When orthorhombic Tb3OsO7 (space group Cmcm) is calculated with r2SCAN (remark: 4f levels left out), the E_hull is 0.0 meV atom⁻¹, the density ρ is 9.11 g/cm³, the total magnetic moment μ_tot excluding 4f electrons is 0.00 μB per formula unit and the formation energy with SOC is -3.056 eV per atom.

We ran r2SCAN on SrAl2GeO6 (space group C2/c) and found that its splitting of the top two valence bands is 0.22 eV.

We ran r2SCAN+rVV10 on C15H12AuNO2 (space group P-1) and found that its calculated minimum direct band gap is 2.57 eV and its calculated band gap in the presence of spin-orbit coupling is 2.49 eV.

When tetragonal Cr3P (space group I-4) is calculated with r2SCAN+DMFT at 600 K with a fixed double counting, the magnetic-ion share of the DMFT DOS at the gap edge where that share is smaller (0 if gapless or if a wide band sets the gap) is 0.00 %.

We ran HSE06 on orthorhombic Ba3Mn2O7 (space group Imm2) and found that its largest local spin magnetic moment μ_spin is 2.965 μ_B.

When orthorhombic ScZr2Zn (space group Immm) is calculated with r2SCAN, the volume-specific absorption cross-section σ_abs/V of a small sphere in H₂O (400–700 nm) is 14 μm²/μm³ and the volume-specific absorption cross-section σ_abs/V of a small sphere in H₂O (700–1350 nm) is 4.8 μm²/μm³.

When rhombohedral BiScTe3 (space group R3m) is calculated with r2SCAN+rVV10 shifted to the HSE06 gap, the calculated excess of the optical onset over the energy gap is 0.15 eV, the direct absorption edge (α = 10 μm⁻¹) is 1.70 eV, the α_dir(589 nm) is 35 per μm and the photovoltaic efficiency limit of a 0.5 μm film from direct optical transitions is 28.2 %.

We ran r2SCAN on LiNbO3 (space group Pnma) and found that its second-order elastic constant C44 is 87.2 GPa, its second-order elastic constant C55 is 149 GPa and its second-order elastic constant C66 is 71.8 GPa.

We ran PBEsol on monoclinic Cu2NiPbO4 (space group P2/m) (remark: not the ground state; without LO-TO splitting) and found that its maximum zone-center phonon frequency (no LO-TO splitting) is 661 cm^-1.

When tetragonal silver indium selenide is calculated with r2SCAN+rVV10, the modulus of rigidity (G) is 12 GPa and the elastic modulus (E) is 34 GPa.

When tetragonal Al3P2As (space group P-4m2) is calculated with AM05, the me* is 0.31 m₀.

When orthorhombic MgV2O5 (space group Cmcm) is calculated with r2SCAN+U, the Bader partial charge averaged over Mg sites is 1.77 e, the Bader partial charge averaged over V sites is 2.13 e and the Bader partial charge averaged over O sites is -1.20 e.

When tetragonal SrCr2As2 (space group I4/mmm) is calculated with r2SCAN, the one-dimensional r.m.s. amplitude of vibration of strontium atoms at 0 K is 0.046 Å, the one-dimensional r.m.s. amplitude of vibration of chromium atoms at 0 K is 0.047 Å and the one-dimensional r.m.s. amplitude of vibration of arsenic atoms at 0 K is 0.043 Å.

When hexagonal LiN3·H2O (space group P63/mcm) is calculated with r2SCAN, the formation energy from the elements is -0.5 eV per atom.

We ran BLYP on hexagonal ZrAgAl (space group P-6m2) (uniaxial [0001] strain of +0.75%) and found that its cell volume per atom is 20 A^3/atom.

When C8H6N2O2Te4 (space group P-1) is calculated with r2SCAN, the mean density of states in a window of roughly ±0.4 eV centred on EF is 0.088 states/eV per atom.

We ran r2SCAN on trigonal Au3CuIn (space group P3m1) and found that its unit-cell parameter a is 4.503 Å, its lattice parameter c is 5.509 Å, its density ρ is 13.20 g/cm³, its mean nearest-neighbour (NN) spacing is 2.679 Å and its average distance from Cu to its 11 nearest neighbors is 2.943 Å.

When rhombohedral In3AlPAs3 (space group R3m) (uniaxial [1-100] strain of -3%) is calculated with HSE06, the lowest zone-center optical phonon frequency (negative if imaginary) is 38.68 cm^-1.

When SrYPt2As2 (space group P63/mmc) is calculated with r2SCAN, the formation energy from the elements is -1.3 eV per atom.

When cubic CoNiZnSn (space group F-43m) is calculated with r2SCAN, the calculated band gap in the presence of spin-orbit coupling is 0.00 eV.

We ran r2SCAN on TaMnFeGe (space group F-43m) and found that its K0 is 253 GPa.

We ran r2SCAN on hexagonal ScPtSn (space group P-62c) and found that its scandium 3d density of states at the Fermi energy per eV per scandium atom is 0.59, its platinum 5d density of states at the Fermi energy per eV per platinum atom is 0.19, its tin 5s density of states at the Fermi energy per eV per tin atom is 0.037 and its tin 5p density of states at the Fermi energy per eV per tin atom is 0.28.

We ran r2SCAN with HSE06 band edges on a film of ScZn on Si(001) (remark: this method failed its lab check) and found that its barrier height ΦBn is 0.14 eV and its barrier height ΦBp is 0.98 eV.

We ran r2SCAN on tetragonal Mg4Ag5Sn (space group P4/mmm) and found that its volume-specific absorption cross-section σ_abs/V of a small sphere in H₂O (400–700 nm) is 11 μm²/μm³ and its volume-specific absorption cross-section σ_abs/V of a small sphere in H₂O (700–1350 nm) is 2.9 μm²/μm³.